Calculated properties

Compound & Space group & Theory & Unit cell volume (6 atoms) [Å³] \\
\hline
NbSiAs & P4/nmm & DFT-PBEsol & 95.09 \\